Calculated properties

1. Hg2Mg3Se5 (space group I-4m2), compare: mixture: PBEsol V_PBEsol 27.21 Å³ per atom, energy of formation ΔE_f (GGA-PBEsol) -0.802 eV per atom